Simulation summary

With r2SCAN + spin-orbit coupling, we obtain for mobile holes (h⁺) in In2Ag2SiS6 (Cc, monoclinic) a Seebeck coefficient at 900 K (doping 1e+18 per cm³) of 742 μV/K, a Seebeck coefficient at 900 K (doping 1e+19 per cm³) of 545 μV/K, a Seebeck coefficient at 900 K (doping 1e+20 per cm³) of 350 μV/K and a Seebeck coefficient at 900 K (doping 1e+21 per cm³) of 172 μV/K. Calculations on holes in Cu2HgSnTe2Se2 (C2) with r2SCAN + spin-orbit coupling (remark: The undoped crystal's own electrons and holes change the coefficient by 10 μV/K or more up to 10¹⁹ per cm³ at 300 K, up to 10²⁰ at 600 K and up to 10²⁰ at 900 K, and the second set's often at heavier doping and lower temperature too. Those values, of which some even have their sign reversed, hang on the overlap, and on giving electrons and holes the same relaxation time. r2SCAN can close a real gap. HSE06 gives these bands a gap of 0.27 eV) yield a Seebeck coefficient at 900 K (doping 1e+18 per cm³) of -60 μV/K, a Seebeck coefficient at 900 K (doping 1e+19 per cm³) of -50 μV/K, a Seebeck coefficient at 900 K (doping 1e+20 per cm³) of 60 μV/K and a Seebeck coefficient at 900 K (doping 1e+21 per cm³) of 123 μV/K. With HSE06 hybrid DFT, we obtain for mobile holes (h⁺) in BiNiHo (F-43m, cubic) a Seebeck coefficient at 900 K (doping 1e+18 per cm³) of 44 μV/K, a Seebeck coefficient at 900 K (doping 1e+19 per cm³) of 95 μV/K, a Seebeck coefficient at 900 K (doping 1e+20 per cm³) of 173 μV/K and a Seebeck coefficient at 900 K (doping 1e+21 per cm³) of 63 μV/K. Calculations on electrons in NH4GaF4 (I4/mcm) with r2SCAN + spin-orbit coupling yield a Seebeck coefficient at 900 K (doping 1e+18 per cm³) of -553 μV/K, a Seebeck coefficient at 900 K (doping 1e+19 per cm³) of -356 μV/K and a Seebeck coefficient at 900 K (doping 1e+20 per cm³) of -171 μV/K. Calculations on electron carriers in delafossite-type NbCuN2 with r2SCAN + spin-orbit coupling (remark: The undoped crystal's own electrons and holes change the coefficient by 10 μV/K or more up to 10¹⁸ per cm³ at 600 K and up to 10¹⁹ at 900 K, and the second set's often at heavier doping and lower temperature too. Those values hang on the gap, and on giving electrons and holes the same relaxation time. r2SCAN usually makes a gap too narrow. HSE06 gives these bands a gap of 1.12 eV) yield a Seebeck coefficient at 900 K (doping 1e+18 per cm³) of -58 μV/K, a Seebeck coefficient at 900 K (doping 1e+19 per cm³) of -262 μV/K, a Seebeck coefficient at 900 K (doping 1e+20 per cm³) of -283 μV/K and a Seebeck coefficient at 900 K (doping 1e+21 per cm³) of -139 μV/K. Calculations on mobile holes (h⁺) in HgGeSe (Pmn2_1, orthorhombic) with HSE06 + spin-orbit coupling yield a Seebeck coefficient at 900 K (doping 1e+18 per cm³) of -83 μV/K, a Seebeck coefficient at 900 K (doping 1e+19 per cm³) of 152 μV/K, a Seebeck coefficient at 900 K (doping 1e+20 per cm³) of 275 μV/K and a Seebeck coefficient at 900 K (doping 1e+21 per cm³) of 116 μV/K. Calculations on electron carriers in Ag2SrGeS4 (I222, orthorhombic) with r2SCAN + spin-orbit coupling (remark: The undoped crystal's own electrons and holes change the coefficient by 10 μV/K or more up to 10¹⁸ per cm³ at 900 K, and the second set's often at heavier doping and lower temperature too. Those values hang on the gap, and on giving electrons and holes the same relaxation time. r2SCAN usually makes a gap too narrow. HSE06 gives these bands a gap of 1.41 eV) yield a Seebeck coefficient at 900 K (doping 1e+18 per cm³) of -503 μV/K, a Seebeck coefficient at 900 K (doping 1e+19 per cm³) of -336 μV/K, a Seebeck coefficient at 900 K (doping 1e+20 per cm³) of -176 μV/K and a Seebeck coefficient at 900 K (doping 1e+21 per cm³) of -86 μV/K. With r2SCAN + spin-orbit coupling, we obtain for mobile holes (h⁺) in BiSbO3 (Pnnm, orthorhombic) a Seebeck coefficient at 900 K (doping 1e+18 per cm³) of 830 μV/K, a Seebeck coefficient at 900 K (doping 1e+19 per cm³) of 632 μV/K, a Seebeck coefficient at 900 K (doping 1e+20 per cm³) of 434 μV/K and a Seebeck coefficient at 900 K (doping 1e+21 per cm³) of 238 μV/K. With HSE06 + spin-orbit coupling, we obtain for mobile holes (h⁺) in Ca2Ge7O16 (P-4b2, tetragonal) (remark: The holes are so heavy that they may hop rather than move in bands, which the calculation assumes) a Seebeck coefficient at 900 K (doping 1e+18 per cm³) of 866 μV/K, a Seebeck coefficient at 900 K (doping 1e+19 per cm³) of 667 μV/K, a Seebeck coefficient at 900 K (doping 1e+20 per cm³) of 469 μV/K and a Seebeck coefficient at 900 K (doping 1e+21 per cm³) of 271 μV/K. With HSE06 + spin-orbit coupling, we obtain for electron carriers in Cu2Sr2S3 (C2/m, monoclinic) a Seebeck coefficient at 900 K (doping 1e+18 per cm³) of -617 μV/K, a Seebeck coefficient at 900 K (doping 1e+19 per cm³) of -419 μV/K, a Seebeck coefficient at 900 K (doping 1e+20 per cm³) of -227 μV/K and a Seebeck coefficient at 900 K (doping 1e+21 per cm³) of -71 μV/K. With HSE06 hybrid DFT, we obtain for electrons in ErAgGe (P-62m) a Seebeck coefficient at 900 K (doping 1e+18 per cm³) of -12 μV/K, a Seebeck coefficient at 900 K (doping 1e+19 per cm³) of -13 μV/K, a Seebeck coefficient at 900 K (doping 1e+20 per cm³) of -20 μV/K and a Seebeck coefficient at 900 K (doping 1e+21 per cm³) of -41 μV/K. With HSE06 + spin-orbit coupling, we obtain for mobile holes (h⁺) in Sn3In2S7 (P2_1/m, monoclinic) a Seebeck coefficient at 900 K (doping 1e+18 per cm³) of 482 μV/K, a Seebeck coefficient at 900 K (doping 1e+19 per cm³) of 424 μV/K, a Seebeck coefficient at 900 K (doping 1e+20 per cm³) of 231 μV/K and a Seebeck coefficient at 900 K (doping 1e+21 per cm³) of 81 μV/K. With HSE06 + spin-orbit coupling, we obtain for electron carriers in Sr2P4O12·6H2O (P-1, triclinic) a Seebeck coefficient at 900 K (doping 1e+18 per cm³) of -550 μV/K, a Seebeck coefficient at 900 K (doping 1e+19 per cm³) of -353 μV/K and a Seebeck coefficient at 900 K (doping 1e+20 per cm³) of -168 μV/K. With HSE06 + spin-orbit coupling, we obtain for electron carriers in MgBa2Si2O7 (P-42_1m, tetragonal) a Seebeck coefficient at 900 K (doping 1e+18 per cm³) of -541 μV/K, a Seebeck coefficient at 900 K (doping 1e+19 per cm³) of -344 μV/K and a Seebeck coefficient at 900 K (doping 1e+20 per cm³) of -162 μV/K. With r2SCAN + spin-orbit coupling, we obtain for mobile holes (h⁺) in Pb4SeBr6 (Imm2, orthorhombic) a Seebeck coefficient at 900 K (doping 1e+18 per cm³) of 804 μV/K, a Seebeck coefficient at 900 K (doping 1e+19 per cm³) of 606 μV/K and a Seebeck coefficient at 900 K (doping 1e+20 per cm³) of 408 μV/K. Calculations on electron carriers in C4H7ClN2Na2O4S (Imma, orthorhombic) with r2SCAN + spin-orbit coupling yield a Seebeck coefficient at 900 K (doping 1e+18 per cm³) of -715 μV/K, a Seebeck coefficient at 900 K (doping 1e+19 per cm³) of -516 μV/K, a Seebeck coefficient at 900 K (doping 1e+20 per cm³) of -318 μV/K and a Seebeck coefficient at 900 K (doping 1e+21 per cm³) of -118 μV/K.